DFT results

We ran r2SCAN+rVV10 on SnGeO4 (I4_1/a, tetragonal) and found that its volume of the unit cell is 506.9 Å³ and its number of formula units Z is 8. We ran r2SCAN+D4 on LaCCl (C2/m, monoclinic) and found that its volume of the unit cell is 280.9 Å³ and its number of formula units Z is 4. We ran r²SCAN on InMnVBr6 (P312) and found that its volume of the unit cell (9 atoms) is 260.3 Å³ and its volume per atom is 28.92 Å³. When Ca4SiGe (R-3m) is calculated with PBEsol, the volume of the unit cell (hexagonal axes) is 538.6 Å³ and the number of formula units Z is 3. When RaBe3O4 (P-62c, hexagonal) is calculated with r²SCAN, the volume of the unit cell (Z = 2) is 179.2 Å³. When Pd9Zn2In (P4/mmm) is calculated with r²SCAN, the volume of the unit cell (Z = 1) is 180.1 Å³ and the volume per atom is 15.01 Å³. When CdAsP (I2_12_12_1, orthorhombic) is calculated with vdW-DF3-opt2, the volume of the unit cell (12 atoms) is 285.8 Å³. We ran r²SCAN on CoNiSi2 (Pmn2_1, orthorhombic) and found that its volume of the unit cell (Z = 2) is 93.49 Å³. We ran r²SCAN on LiSrTa2O6F (Imma, orthorhombic) and found that its volume of the unit cell is 571.6 Å³ and its number of atoms in the cell is 44. We ran r²SCAN on Au2AgCu2Ga2 (C2/m, monoclinic) and found that its volume of the unit cell (14 atoms) is 212.5 Å³. We ran PBE+D3(BJ) on trigonal selenium and found that its volume of the unit cell is 73.32 Å³ and its number of atoms in the cell is 3. When BaZn2P2 (I4/mmm, tetragonal) is calculated with PET-MAD-S 1.6 (machine-learned potential), the volume of the unit cell (Z = 2) is 212.5 Å³ and the volume per atom is 21.25 Å³.